compound & symmetry & system & functional & remark & result \\
\hline
sulvanite Cu3NbTe4 & P-43m & Nb vacancy, in the growth that favours it most & r²SCAN+rVV10 with HSE06 band edges & - & formation energy with Fermi level at valence band top (charge -2) 3.60 eV; formation energy with Fermi level at valence band top (charge -3) 5.40 eV; formation energy with Fermi level at valence band top (charge -4) 7.43 eV \\
VRh4Pt4 & I4/mmm & - & r2SCAN meta-GGA & - & plasma frequency 5.39 eV; rms Fermi velocity 4.69 ×10⁵ m/s; resistivity times mean free path 8.47 ×10⁻¹⁶ Ω m²; lowest plasma frequency 5.27 eV; highest plasma frequency 5.61 eV; resistivity times mean free path along best axis 7.77 ×10⁻¹⁶ Ω m² \\
BaCaAl & I4mm, no. 107 & - & r2SCAN meta-GGA & - & absorption of a small sphere in water (400 to 700 nm) 32 μm²/μm³; absorption of a small sphere in water (700 to 1350 nm) 6.5 μm²/μm³ \\
Sc4FePt3 & P4/mmm, no. 123 & - & r2SCAN meta-GGA & - & sizes of spin moments (with spin-orbit coupling, Fe) 2.39 μB; net spin moment (with spin-orbit coupling) 1.31 μB per formula unit \\
CsCl-type PrHg(110) on top of rhombohedral Ba3W2O9(11-23) & - & - & r²SCAN+rVV10 with HSE06 band edges & this method failed a lab check: a barrier's change between two metals on one substrate; 4f levels left out & electron barrier 0.44 eV; hole barrier 4.49 eV \\
ZrSn2Br8 & C2/m, no. 12 & - & r²SCAN+rVV10 & - & energy above hull 45 meV/atom; cohesive energy 3.38 eV/atom; density 4.50 g/cm³; formation energy with spin-orbit coupling -1.120 eV/atom \\
chalcopyrite zinc tin diphosphide & I-42d, no. 122 & +1.6% uniaxial strain along [001] & PET-OMat-S (machine-learned potential) & - & lowest optical phonon at the zone centre (negative if imaginary) 81.31 cm⁻¹ \\
Sr8Ru3N8 & C2/m, no. 12 & - & r2SCAN meta-GGA & - & bulk over shear modulus 1.94; longitudinal sound speed 4.77 km/s; transverse sound speed 2.63 km/s; mean sound speed 2.94 km/s; Debye temperature 325 K; minimum lattice thermal conductivity 0.77 W/(m K) \\